formula, symmetry, theory, unit cell volume [Å³], number of atoms in the cell
LaTaO4, Cmc21, PBEsol, 324.2, 24
PdTl2F6, Fm-3m, SevenNet-l3i5 (machine-learned potential), 644.9, 36